Compound; Space group; System; Theory; Median free path (heat carriers) [nm]; Median speed (heat carriers) [km/s]; Median lifetime (heat carriers) [ps]
hexagonal MnInO₃; #185; temperature: 600 K; r²SCAN+U; 13; 3.0; 4.1
BaAu2SnS4; I222; at 300 K; r²SCAN+rVV10; 15; 1.2; 12